Calculated properties

formula & space group & system & theory & remark & surface ionization energy [eV] \\
\hline
BeZn3Te4(100) slab & I-42m & 6.0 Å slab & r2SCAN+D3(BJ) & - & 5.43 \\
HgZn2Te3(11-20) slab & P3m1 & 8.8 Å slab & HSE06@PBE & - & 5.58 \\
hexagonal barium aluminate(10-11) slab & P6_3 & outermost layer 3 O, subsurface Al, from the bulk band edges & hybrid DFT (HSE06) & - & 6.82 \\
orthorhombic SrCuO2(010) slab & - & outermost layer O, subsurface Sr, from the bulk band edges & DFT (r2SCAN) & - & 2.96 \\
magnesium tetraboride(210) slab & Pnma & - & r2SCAN+rVV10 & - & 4.36 \\
MgBeSi2P4(101) slab & I-4 & outermost layer half a plane of Mg, subsurface P and Be, from the bulk band edges & hybrid DFT (HSE06) & - & 5.47 \\
Pr3NbO4Cl6(11-20) slab & P6_3/m & outermost layer Cl (out of OCl), subsurface Cl, Cl, Cl (out of PrCl), Pr (out of PrCl), Pr, O (out of OCl) and OCl, from the bulk band edges & hybrid DFT (HSE06) & 4f levels left out & 9.33 \\
barium calcium tungstate(110) slab & I4/m & outermost layer O, subsurface 2 Ba, from the bulk band edges & hybrid DFT (HSE06) & - & 5.16 \\
Na2CrO4 & I-42m & (100) surface, 11.0 Å film & hybrid DFT (HSE06) & - & 7.70 \\
AgZnGaSe3(010) slab & Cm & - & r2SCAN+rVV10 & - & 5.85 \\
lithium niobite(11-20) slab & R3m & 5.8 Å slab & HISS+SOC & - & 3.33 \\
Sr14Al8Ge3(01-12) slab & R-3 & outermost layer half a plane of Sr, subsurface Al, from the bulk band edges & DFT (r2SCAN) & - & 2.96 \\
Cu3POSe3 & Cm & (010) surface, ending in CuPOSe over Cu, from the bulk band edges & hybrid DFT (HSE06) & - & 5.68 \\
BeSnSb2(110) slab & I-42d & 19.2 Å slab & hybrid DFT (HSE06) & - & 4.83 \\
Mg2ZnS3(010) slab & Cc & - & DFT (r2SCAN) & - & 6.69 \\
CsGaTe2 & C2/c & (010) surface & r2SCAN+rVV10 & - & 4.48 \\
ordered Ga0.75Al0.25P0.5Sb0.5(11-20) slab & P3m1 & 6.1 Å slab & DFT (r2SCAN) & - & 5.28 \\
kosmochlor (NaCrSi2O6) & - & (11-1) facet, outermost layer NaO, subsurface SiO, from the bulk band edges & r2SCAN+U & - & 6.71 \\
SnGe3 & C2 & (100) surface, 16.7 Å film, hydrogen-capped & hybrid DFT (HSE06) & - & 4.57 \\
CuNi9O10(2-21) slab & P-1 & outermost layer CuNi9O10, subsurface CuNi9O10, from the bulk band edges & r2SCAN+U & - & 4.21 \\
ZnInF3 & Cmcm & (021) surface, ending in F over Zn, from the bulk band edges & r2SCAN+rVV10 & - & 5.62 \\
Cu2MgSiSeS3(001) slab & Cm & outermost layer half a plane of Cu, subsurface 2 S, from the bulk band edges & DFT (r2SCAN) & - & 4.92 \\
Cu4TiSe4 & I-42m & (101) surface, ending in half a plane of Cu over Se, Cu, Se and CuTi, from the bulk band edges & hybrid DFT (HSE06) & - & 5.30 \\
ordered ZnGeAs0.5P1.5(100) slab & C2 & outermost layer half a plane of AsP, subsurface ZnGe, from the bulk band edges & hybrid DFT (HSE06) & - & 5.63 \\